PBEsol run on InGa3As4 [Pm], on the lattice of InGa3P4 finished: calculated smallest direct gap = 0.545 eV; vs experiment: In0.25Ga0.75As (alloy, F-43m): band gap 1.18 eV (film, strained on GaAs, optical measurement)
GW (G0W0@r2SCAN) run on Sn2Ge5Se3Te4 [Cm], +3% biaxial strain in the (100) plane finished: calculated smallest direct gap = 0.268 eV